First-principles data

AgMg8Pd2 (C2/m) by r²SCAN -> bulk modulus 58 GPa